compound & space group & functional & ΔE$_f$ [eV atom⁻¹] \\
\hline
PbAu$_3$AcRa & P3m1, #156 & r²SCAN & -0.78 \\